AgAu3Cu3In [P-6m2, No. 187], at 9 GPa / PBEsol / near-Fermi-level density of states (DOS, window half-width ≈ 0.2 eV): 0.231 states/eV per atom
BiSbTe2S [R3m] / HSE06 with spin–orbit coupling / Seebeck coefficient along a at zero doping and T = 900 K: -60 μV/K / Seebeck coefficient along c at zero doping and T = 900 K: 189 μV/K
Hf2SbSe6 [C2/m, No. 12] / r2SCAN+rVV10 / color coordinate L*: 62 / CIE 1976 a* coordinate: 7 / b* coordinate in CIELAB colour space: -2 / CIE 1976 a,b chroma: 7
CaTe3Y2 [Immm, No. 71] / r2SCAN+rVV10 / bulk resistivity times mean free path along the axis where the product is largest: 24.4 ×10⁻¹⁶ Ω m²
Co2Mn3Ni7 [Pmmm, No. 47], under uniaxial strain of -2.25% in the [100] direction, other dimensions fixed / MEAM (force field) / strain energy per atom: 4.480 meV per atom / tension-positive uniaxial stress: -5.765 GPa
Ba5InGa5 [P-6m2] / r2SCAN / V/N: 32.4 Å3/atom
TiAl(110) on SrMg2Sb2(0001) / r2SCAN+rVV10 with HSE06 band edges (remark: this method failed a lab check: a barrier's change between two metals on one substrate) / n-type Schottky barrier: 0.530 eV / p-type Schottky barrier: 0.765 eV
P2Sn2Sr [P-3m1, No. 164] / r2SCAN+rVV10 / color coordinate L*: 69 / CIE 1976 a* coordinate: 0.00 / b* coordinate in CIELAB colour space: -6 / CIE 1976 a,b chroma: 6
Br3SnTl [R3c, No. 161] / r2SCAN+rVV10 / enthalpy of formation: -0.85 eV/atom
B4Be2Zr3 [C2/m, No. 12] / r2SCAN / V/N: 11.2 Å3/atom
AlCaHSi (10-10) surface [P3m1, No. 156], Ca-terminated, with Si beneath, from the bulk band edges / HSE06 / E_vac − E_VBM: 2.69 eV
59Bi2O3–41Nb2O5 glass (mol%) / r2SCAN with HSE06's shift (remark: a learned potential made the glass) / calculated Tauc band gap: 3.833 eV / index of refraction at 633 nm: 2.259
rocksalt lead(II) selenide [Fm-3m, No. 225], (110) in-plane biaxial strain of +1% / vdW-DF-cx / lowest zone-center optical phonon frequency (negative if imaginary): 51.04 cm⁻¹
Sb2S3 [P-1], Mg on Sb's site, site 2i at 0.39 0.37 0.83 / r2SCAN+rVV10 with HSE06 band edges / transition level ε(-/+) measured from the VBM: 0.83 eV / transition level ε(-/+) measured down from the CBM: 1.61 eV
Pb(110) on top of PbO(100) / r2SCAN+rVV10 / shortest film–substrate distance: 3.54 Å / interfacial dipole: 0.269 eV
44.9In2O3–26.1GeO2–18.8SnO2–10.1ZnO glass (mol%) / r2SCAN+rVV10 (remark: a learned potential made the glass) / optical dielectric constant: 4.20 / static dielectric constant: 14.6
ordered In0.5Al0.5P [P-4m2, No. 115], p-type carriers / r2SCAN with spin–orbit coupling / peak relaxation-time-normalized power factor at 300 K: 11 ×10¹⁰ W/(m K² s) / peak relaxation-time-normalized power factor at 600 K: 40 ×10¹⁰ W/(m K² s) / peak relaxation-time-normalized power factor at 900 K: 78 ×10¹⁰ W/(m K² s)
AgAlMg2Te4 [I-42m, No. 121] / r2SCAN+rVV10 / ω_max: 326 cm⁻¹ / highest zone-center longitudinal optical phonon frequency: 326 cm⁻¹ / first moment of the normalized phonon density of states: 153 cm⁻¹ / first-moment Debye temperature: 293 K / largest frequency gap in the phonon band structure: 97 cm⁻¹ / zero-point energy correction: 28.4 meV per atom
Rb2PdF6 [P63mc] / r2SCAN with spin–orbit coupling / magnitude of the valence-band spin splitting: 3 meV / magnitude of the conduction-band spin splitting: 0.00 meV
GaSbSe5Sr2 [Cmc21, No. 36], calculated at 600 K / r2SCAN+rVV10 / phonon frequency below which 50% of the heat is carried for a grain size of 100 nm: 39 cm⁻¹ / phonon frequency below which 90% of the heat is carried for a grain size of 100 nm: 121 cm⁻¹
CeO6U2 [P-3m1, No. 164] / r2SCAN+U / net magnetization: 0.44 μB/atom
Ca4(O2)F6 [Cmmm], (201) surface / r2SCAN+rVV10 (remark: perhaps lowered by a distortion) / surface formation energy: 0.60 J/m²
Cl8Li2MnTl [P-1, No. 2] / HSE06 / highest Mn on-site moment magnitude within atom-centered spheres: 3.77 μB
Ar(100) on RbAgO(110) / r2SCAN+rVV10 with HSE06 band edges / VBO (Ar relative to RbAgO): -6.94 eV / CBO (Ar relative to RbAgO): 0.592 eV